Computed values

Q: What does r2SCAN meta-GGA give for tetragonal BaMg2PtZn (space group I4mm, no. 107)?
A: The small-sphere absorption in water over the 400–700 nm range is 28 μm²/μm³ and the small-sphere absorption in water over the 700–1350 nm range is 4.4 μm²/μm³.

Task: estimate the DFT-LDA result for cubic Sr4In6O12S (space group I-43m, no. 217) (remark: doubtful: it includes the strain energy of another functional's geometry).
Answer: E_form -2.04 eV atom⁻¹

Q: What does SCAN+rVV10 give for the monoclinic BaPdO3 (0 1 0) surface (space group C2/m, no. 12) (11.3 Å film)?
A: The calculated bandgap is 1.45 eV.

Task: estimate the r²SCAN+rVV10 result for P-3m1 Mg3Sb2(10-11) on P63mc CdS(10-10).
Answer: work of separation 0.675 J/m2, shortest nearest-neighbour distance across the interface 2.42 Å and potential step due to the interface dipole -1.05 eV

Q: What does strained cells' stresses (r²SCAN) give for InGaO3 (space group R-3) (temperature: 300, bands: hse06, carriers: electrons, doping: 19)?
A: The P-wave modulus M as provided to AMSET is 309 GPa.

Q: What does r²SCAN+SOC give for tetragonal Ba3ZnON2 (space group P4/mmm, no. 123) (remark: The undoped crystal's own electrons and holes change the coefficient by 10 μV/K or more up to 10¹⁸ per cm³ at 600 K and up to 10¹⁹ at 900 K, and the second set's often at heavier doping and lower temperature too. Those values, of which some even have their sign reversed, hang on the gap, and on giving electrons and holes the same relaxation time. r2SCAN usually makes a gap too narrow. HSE06 gives these bands a gap of 1.21 eV)?
A: The relaxation-time-normalized electrical conductivity of the undoped crystal parallel to the a axis at 300 K is 1.4e-05 ×10¹⁸ per Ω m s, the relaxation-time-normalized electrical conductivity of the undoped crystal parallel to the a axis at 600 K is 0.018 ×10¹⁸ per Ω m s, the relaxation-time-normalized electrical conductivity of the undoped crystal parallel to the a axis at 900 K is 0.28 ×10¹⁸ per Ω m s, the c-axis electrical conductivity per relaxation time σ/τ of the undoped material at 300 K is 2.7e-05 ×10¹⁸ per Ω m s, the c-axis electrical conductivity per relaxation time σ/τ of the undoped material at 600 K is 0.031 ×10¹⁸ per Ω m s and the c-axis electrical conductivity per relaxation time σ/τ of the undoped material at 900 K is 0.43 ×10¹⁸ per Ω m s.

Task: estimate the r2SCAN meta-GGA result for orthorhombic CaMg2MoN4 (space group Pmn21, no. 31).
Answer: magnitude of CQ(Mg) 3.12 MHz, highest nuclear quadrupole resonance frequency of magnesium 0.919 MHz, electric field gradient Vzz at Mo 5.20 ×10²¹ V/m², ηQ(Mo) 0.96, magnitude of CQ(Mo) 2.77 MHz and highest nuclear quadrupole resonance frequency of molybdenum 0.737 MHz

Task: estimate the r2SCAN meta-GGA result for Hf2Rh3In2 (space group R-3m).
Answer: Hf-5d N(EF) per eV per Hf atom 0.23, Rh-4d N(EF) per eV per Rh atom 0.20, In-5s N(EF) per eV per In atom 0.022 and In-5p N(EF) per eV per In atom 0.21

Task: estimate the r²SCAN+rVV10 result for triclinic Ag5BiCl12 (space group P-1, no. 2).
Answer: electric field gradient Vzz at Bi 12.9 ×10²¹ V/m², ηQ(Bi) 0.24, magnitude of CQ(Bi) 131 MHz and highest nuclear quadrupole resonance frequency of bismuth 21.8 MHz

Task: estimate the r²SCAN+rVV10 result for monoclinic RhTe3 (space group P21/c, no. 14).
Answer: E_form -0.36 eV atom⁻¹

Q: What does r²SCAN+rVV10 give for Sb2Te3(0001) (R-3m) grown on CaZnF4(001) (I41/a)?
A: The work of separation is 0.263 J/m2, the shortest nearest-neighbour distance across the interface is 3.15 Å and the potential step due to the interface dipole is -0.0842 eV.

Q: What does r²SCAN+rVV10 give for amorphous Ta36Bi14Te50 oxide (remark: a learned potential made the glass)?
A: The specific mass is 6.79 g/cm^3.

Q: What does r2SCAN meta-GGA give for cubic Mo6ZnSi (space group Pm-3, no. 200)?
A: The atomic volume is 14.7 A^3/atom.

Q: What does r²SCAN+rVV10 give for a Pd(111)/In2O3(110) (bixbyite type) stack?
A: The film–substrate separation is 1.99 Å.

Q: What does r²SCAN+rVV10 give for orthorhombic FrInO (space group Cmce, no. 64)?
A: The atomic volume is 27.7 A^3/atom.

Q: What does GGA-PBEsol give for cubic Cs2PdH6 (space group Fm-3m, no. 225) (on the lattice of Rb2PdH6)?
A: The isotropic Poisson ratio (VRH) is 0.410, the polycrystalline longitudinal sound velocity is 2.743 km s⁻¹, the polycrystalline shear wave velocity is 1.072 km s⁻¹ and the Debye temperature derived from elastic moduli is 141.4 K.